When NaLiCoO₃ in C2/c, monoclinic is calculated with r2SCAN+U, the E above hull is 68 meV atom⁻¹ and the density is 3.66 g/cm^3.
We ran r2SCAN on Ba₂IrPd₃Sn₄ in P4̄m2, tetragonal and found that its K0 is 78 GPa.
We ran r2SCAN on Ba₂PtSnO₆ in R3̄m, rhombohedral and found that its theoretical minimum direct energy gap is 1.63 eV and its theoretical fundamental gap including spin–orbit effects is 1.49 eV.
We ran HSE06 on FrCuNpSe₃ in Cmcm, orthorhombic and found that its theoretical minimum direct energy gap is 2.01 eV.
We ran HSE06 on CaBiTaO₆ in P3̄1c, trigonal and found that its theoretical minimum direct energy gap is 3.29 eV, its theoretical fundamental gap including spin–orbit effects is 3.20 eV and its theoretical Eg^dir (with SOC) is 3.31 eV.
When AgGa14Al in P4/mmm is calculated with r2SCAN, the second-order elastic constant C11 is 75.6 GPa, the second-order elastic constant C12 is 53.8 GPa, the second-order elastic constant C13 is 58.7 GPa, the second-order elastic constant C33 is 69.7 GPa, the second-order elastic constant C44 is 5.1 GPa and the second-order elastic constant C66 is 8.5 GPa.
We ran PBEsol on Sc2GaAl3N6 in P3m1 and found that its static dielectric constant ε0 is 32.3.
We ran r2SCAN+rVV10 on Sr₂MnSbSe₅ in Cmc2₁, orthorhombic and found that its second-order elastic constant C11 is 75.5 GPa, its second-order elastic constant C12 is 29.3 GPa, its second-order elastic constant C13 is 37.8 GPa, its second-order elastic constant C22 is 62.7 GPa, its second-order elastic constant C23 is 32.1 GPa and its second-order elastic constant C33 is 57.3 GPa.
When Ba₃Ga₂Sn₇ in P2/m, monoclinic is calculated with r2SCAN, the ε2 at 0.5 eV excluding the intraband (Drude) term is 58, the ε2 at 0.75 eV excluding the intraband (Drude) term is 44, the ε2 at 1 eV excluding the intraband (Drude) term is 42, the ε2 at 1.25 eV excluding the intraband (Drude) term is 35, the ε2 at 1.5 eV excluding the intraband (Drude) term is 27 and the ε2 at 2 eV excluding the intraband (Drude) term is 21.
When Rb2TiF6 in P63mc is calculated with r2SCAN, the upper-bound estimate of the polarization reversal barrier Eb is 462 meV atom⁻¹, the polar double-well depth (upper bound) is 39.1 meV atom⁻¹, the upper limit of the intrinsic coercive field is 144 MV/cm and the nonpolar reference energy per atom above the polar state is 462 meV atom⁻¹.
When Nb₂Pt in I4/mcm, tetragonal is calculated with PBEsol, the volume per atom is 17.3 A^3/atom.
We ran r2SCAN on Na2HPO3 in P21/c and found that its band center of the strongest IR absorption is 1085 cm-1, its IR intensity of the most intense mode is 582 km/mol, its sum of IR intensities is 2626 km/mol and its wavenumber of the highest-lying longitudinal polar phonon is 2428 cm-1.